Calculated properties

Calculations on C$_{20}$H$_{20}$MnN$_{2}$O$_{8}$ (P$\bar{1}$) with r2SCAN+rVV10 yield a layer net moment of 5 μB per formula unit, a layer thickness between outermost nuclei of 5.37 Å, a layer spacing in the crystal of 4.22 Å and a shortest contact between layers of 1.87 Å.